Calculated properties

1. Sr8SnBi5 (I-4): r2SCAN+rVV10 volume of the conventional unit cell 1036 Å³, number of atoms in the cell 28, volume per atom 37.00 Å³
2. MgZn2S3 (Cmc21): r²SCAN volume of the conventional unit cell (Z = 4) 494.4 Å³
3. Mg3Pd3Ga2 (Cmcm): r²SCAN volume of the conventional unit cell 544.9 Å³, number of formula units Z 4
4. 4Hb-TaS2 (P63/mmc): r2SCAN+rVV10 volume of the conventional unit cell 232.1 Å³, number of formula units Z 4
5. NdAlGe (I41md): r²SCAN volume of the conventional unit cell 267.1 Å³, number of formula units Z 4
6. MgAl2GeO6 (R-3): r²SCAN volume of the conventional unit cell (hexagonal axes, 60 atoms) 544.8 Å³
7. RuGeSi (P-62m): GGA-PBEsol volume of the conventional unit cell (Z = 3) 129.7 Å³
8. CuGa2AsTe2 (I-4m2): GGA-PBEsol volume of the conventional unit cell 304.5 Å³, number of atoms in the cell 12, volume per atom 25.38 Å³
9. Ba2TiGeO6 (P4/mmm): MS1 volume of the conventional unit cell 125.2 Å³, number of formula units Z 1
10. Hf3UN4 (Pm-3m): DFT-LDA volume of the conventional unit cell 94.30 Å³, number of formula units Z 1, volume per atom 11.79 Å³
11. WIr2Co (I4/mmm): r²SCAN volume of the conventional unit cell 111.1 Å³, number of atoms in the cell 8, volume per atom 13.88 Å³
12. TiWSi4 (F222): RPBE volume of the conventional unit cell (Z = 4) 337.1 Å³
13. TaReMoP3 (P-6): GGA-PBEsol volume of the conventional unit cell (6 atoms) 86.48 Å³
14. ZnNiSb2 (P-3m1): vdW-DF3-opt2 volume of the conventional unit cell (4 atoms) 79.02 Å³, volume per atom 19.75 Å³
15. GdOF (P4/nmm): HSE volume of the conventional unit cell (Z = 2) 73.71 Å³
16. Ca2Co2Rh3B4 (Fmmm): r²SCAN volume of the conventional unit cell 566.7 Å³, number of atoms in the cell 44